At the r2SCAN meta-GGA level, Sn<sub>3</sub>Ba<sub>2</sub>O<sub>8</sub> (space group C2/m, no. 12) shows a volume of the conventional unit cell (Z = 2) of 421.7 Å³ and a volume per atom of 16.22 Å³.
At the SevenNet-l3i5 (machine-learned potential) level, WNbC (space group P3m1, no. 156) shows a unit-cell volume of 40.97 Å³ and a number of formula units Z of 1.
At the DFT (PBEsol) level, Al<sub>2</sub>Fe<sub>2</sub>ReCr<sub>3</sub> (space group Fmmm, no. 69) shows a conventional cell volume of 378.1 Å³ and a number of formula units Z of 4.
At the DFT-LDA level, Sb (space group Pm-3m, no. 221) shows a volume of the conventional unit cell of 28.41 Å³, a number of atoms in the cell of 1 and a volume per atom of 28.41 Å³.
At the SevenNet-l3i5 (machine-learned potential) level, Bi<sub>2</sub>AgF<sub>8</sub> (space group C2/m, no. 12) shows a unit cell volume of 309.8 Å³, a number of atoms in the cell of 22 and a volume per atom of 14.08 Å³.
At the MACE-MPA-0 (machine-learned potential) level, PbSiGe2 (space group Pmm2) shows a conventional cell volume of 106.0 Å³, a number of atoms in the cell of 4 and a volume per atom of 26.51 Å³.
According to r2SCAN meta-GGA, Ag<sub>3</sub>Gd<sub>3</sub>SiGe<sub>2</sub> (space group P-6, no. 174) has a unit cell volume of 188.1 Å³ and a number of atoms in the cell of 9.
At the r2SCAN meta-GGA level, C11b AlCr<sub>2</sub> shows a volume of the conventional unit cell of 74.11 Å³ and a number of formula units Z of 2.
At the r2SCAN meta-GGA level, Pt12ZnIn3 (space group P4/mmm) shows a unit cell volume (Z = 1) of 253.1 Å³.
According to r2SCAN meta-GGA, orthorhombic GaLiSe<sub>2</sub> has a unit cell volume (Z = 4) of 375.2 Å³.
According to r2SCAN meta-GGA, NbZrSi<sub>2</sub> (space group Pmc2<sub>1</sub>, no. 26) has a unit cell volume (8 atoms) of 131.5 Å³ and a volume per atom of 16.44 Å³.
At the DFT (PBE) level, Pb3BPO3 (space group P63/mmc) shows a unit-cell volume (Z = 2) of 307.2 Å³.
According to r2SCAN meta-GGA, Hg<sub>2</sub>SrP<sub>2</sub> (space group P-3m1, no. 164) has a conventional cell volume of 121.8 Å³, a number of atoms in the cell of 5 and a volume per atom of 24.37 Å³.
According to r2SCAN meta-GGA, ScYN<sub>2</sub> (space group P3m1, no. 156) has a unit-cell volume of 156.0 Å³ and a number of atoms in the cell of 12.
According to DFT (PBE), CuCo (space group Cm, no. 8) has a unit cell volume of 137.5 Å³ and a number of formula units Z of 6.
At the r2SCAN meta-GGA level, BaSrSn2S6 (space group Amm2) shows a volume of the conventional unit cell of 480.5 Å³ and a number of formula units Z of 2.
According to r²SCAN+rVV10, GeSb<sub>2</sub>Se<sub>6</sub> (space group Cm, no. 8) has a cell volume of 488.9 Å³, a number of atoms in the cell of 18 and a volume per atom of 27.16 Å³.
At the GFN1-xTB (tight binding) level, Ga<sub>6</sub>InN<sub>7</sub> (space group R3m, no. 160) shows a cell volume V (hexagonal axes, Z = 3) of 564.1 Å³ and a volume per atom of 13.43 Å³.
According to DFT-LDA, CsCl-type CdLu has a cell volume V (2 atoms) of 44.82 Å³.
According to r2SCAN meta-GGA, Pb4Ge2S3Se3 (space group C2/m) has a volume of the unit cell of 629.5 Å³, a number of formula units Z of 2 and a volume per atom of 26.23 Å³.
According to vdW-DF3-opt1, WTaZr<sub>8</sub> (space group P-1, no. 2) has a unit cell volume (Z = 1) of 210.6 Å³.
According to DFT (PBE), WMo3N2 (space group Imm2) has a conventional cell volume of 146.6 Å³ and a number of atoms in the cell of 12.
At the PET-OMat-S (machine-learned potential) level, ilmenite-type TiMgO<sub>3</sub> shows a volume of the unit cell (hexagonal axes, Z = 6) of 316.4 Å³.
At the PET-OMat-S (machine-learned potential) level, In<sub>2</sub>Hg<sub>2</sub>Sr (space group I4/mmm, no. 139) shows a unit cell volume (Z = 2) of 285.5 Å³.
At the r²SCAN+rVV10 level, Zn (space group I4/mmm) shows a unit cell volume of 28.86 Å³ and a number of atoms in the cell of 2.
According to rigid-ion Morse (force field), MgCaSrBaSi<sub>2</sub>O<sub>8</sub> (space group P3m1, no. 156) has a conventional cell volume (14 atoms) of 184.2 Å³.
According to r2SCAN meta-GGA, AlCd<sub>3</sub>ScO<sub>6</sub> (space group R3m, no. 160) has a unit cell volume (hexagonal axes) of 439.6 Å³ and a number of atoms in the cell of 33.
At the r²SCAN+D4 level, AuI (space group P42/ncm) shows a volume of the conventional unit cell of 262.7 Å³ and a number of formula units Z of 4.
At the HISS level, S (space group Pm-3m, no. 221) shows a unit cell volume of 16.21 Å³, a number of atoms in the cell of 1 and a volume per atom of 16.21 Å³.
According to DFT-LDA, orthorhombic PdSe2 (space group Pbca) has a unit-cell volume (12 atoms) of 226.3 Å³.
At the rev-vdW-DF2 level, Ga<sub>2</sub>PCl (space group P3m1, no. 156) shows a unit cell volume (Z = 4) of 430.4 Å³.
At the DFT (PBEsol) level, RuO<sub>2</sub> (space group P4<sub>2</sub>/mnm, no. 136) shows a cell volume of 61.72 Å³, a number of atoms in the cell of 6 and a volume per atom of 10.29 Å³.